First-principles data

Within r2SCAN meta-GGA, SrCd2F6 (space group P-31m, No. 162) is found to have a NN Cd–F separation of 2.23 Å and a NN Sr–F separation of 2.44 Å.
Cu3Ag2Au3 (space group Immm) was studied in r2SCAN meta-GGA, where its NN Cu–Au separation equals 2.68 Å and its NN Cu–Ag separation equals 2.72 Å.
Within r2SCAN meta-GGA, Y3GaN2 (space group P63/mmc) is found to have a NN Y–N separation of 2.40 Å and a NN Y–Ga separation of 3.12 Å.
Pb(BF4)Br (space group C2/m, No. 12) was studied in r²SCAN+rVV10, where its NN B–F separation equals 1.37 Å, its NN Pb–F separation equals 2.52 Å and its NN Pb–Br separation equals 2.83 Å.
HfAu2Zn3 (space group P6/mmm, No. 191) was studied in r2SCAN meta-GGA, where its smallest zinc–zinc separation d_min equals 2.55 Å, its NN Au–Zn separation equals 2.66 Å and its NN Hf–Au separation equals 2.94 Å.
C6H15AgF6N3P (space group P-1, No. 2) was studied in r²SCAN+rVV10, where its NN N–H separation equals 1.02 Å, its NN C–H separation equals 1.09 Å, its NN P–F separation equals 1.61 Å and its NN Ag–N separation equals 2.24 Å.
Within r2SCAN meta-GGA, LaMgPd2Ga (space group I-4m2) is found to have a NN Mg–Pd separation of 2.62 Å, a NN Pd–Ga separation of 2.62 Å and a NN La–Pd separation of 3.24 Å.
ScZr4N (space group C2/c) was studied in r2SCAN meta-GGA, where its NN Zr–N separation equals 2.24 Å and its NN Sc–Zr separation equals 3.22 Å.
HfPd4Pt4 (space group I4/mmm) was studied in r2SCAN meta-GGA, where its smallest platinum–platinum separation d_min equals 2.76 Å and its NN Hf–Pd separation equals 2.77 Å.
Hf2NiIr5 (space group Pbam, No. 55) was studied in r2SCAN meta-GGA, where its NN Hf–Ir separation equals 2.73 Å, its NN Ni–Ir separation equals 2.74 Å and its smallest iridium–iridium separation d_min equals 2.76 Å.
Within r2SCAN meta-GGA, MnNi4Ga (space group C2/m, No. 12) is found to have a NN Ni–Ga separation of 2.49 Å, a smallest nickel–nickel separation d_min of 2.49 Å and a NN Mn–Ni separation of 2.51 Å.
Within r2SCAN meta-GGA, La4PtAgAu2 (space group R-3m, No. 166) is found to have a NN La–Pt separation of 3.08 Å, a NN La–Au separation of 3.13 Å and a NN La–Ag separation of 3.31 Å.
Within r2SCAN meta-GGA, K3Tl2PtO6 (space group C2/m, No. 12) is found to have a NN Pt–O separation of 2.04 Å, a NN Tl–O separation of 2.42 Å and a NN K–O separation of 2.64 Å.
Within r²SCAN+U+rVV10, AgCo2F12 (space group P-1, No. 2) is found to have a NN Co–F separation of 1.73 Å and a NN Ag–F separation of 1.93 Å.
Within r2SCAN meta-GGA, Mg2Zn3Ga8 (space group C2/m, No. 12) is found to have a NN Zn–Ga separation of 2.53 Å, a smallest gallium–gallium separation d_min of 2.56 Å and a NN Mg–Ga separation of 2.80 Å.
Within r2SCAN meta-GGA, K2CuHgF6 (space group I4/m) is found to have a NN Cu–F separation of 1.90 Å, a NN Hg–F separation of 2.15 Å and a NN K–F separation of 2.73 Å.
Within r2SCAN meta-GGA, ZrNb3V8 (space group P3m1) is found to have a smallest vanadium–vanadium separation d_min of 2.49 Å, a NN Nb–V separation of 2.87 Å and a NN Zr–V separation of 2.97 Å.
NaCuCrTe3 (space group P21/m, No. 11) was studied in r²SCAN+rVV10, where its NN Cu–Te separation equals 2.58 Å, its NN Cr–Te separation equals 2.73 Å and its NN Na–Te separation equals 3.23 Å.
ZrMoN (space group P4/nmm, No. 129) was studied in r2SCAN meta-GGA, where its NN Mo–N separation equals 2.20 Å and its NN Zr–N separation equals 2.28 Å.
LiAmF4 (space group I41/a) was studied in r2SCAN meta-GGA, where its NN Li–F separation equals 1.90 Å and its NN Am–F separation equals 2.35 Å.
Zr2Be2Cd (space group Cmmm, No. 65) was studied in r2SCAN meta-GGA, where its smallest beryllium–beryllium separation d_min equals 2.10 Å, its NN Be–Cd separation equals 2.55 Å and its NN Zr–Be separation equals 2.69 Å.
YMgCu2 (space group Amm2, No. 38) was studied in r2SCAN meta-GGA, where its smallest copper–copper separation d_min equals 2.43 Å, its NN Mg–Cu separation equals 2.80 Å and its NN Y–Cu separation equals 2.87 Å.
Within r²SCAN+rVV10, Ba6RhPd (space group C2/m, No. 12) is found to have a NN Ba–Rh separation of 3.05 Å and a NN Ba–Pd separation of 3.15 Å.
Within r2SCAN meta-GGA, ordered Ba0.5Sr0.5Ga (space group Amm2, No. 38) is found to have a smallest gallium–gallium separation d_min of 2.60 Å, a NN Sr–Ga separation of 3.37 Å and a NN Ba–Ga separation of 3.51 Å.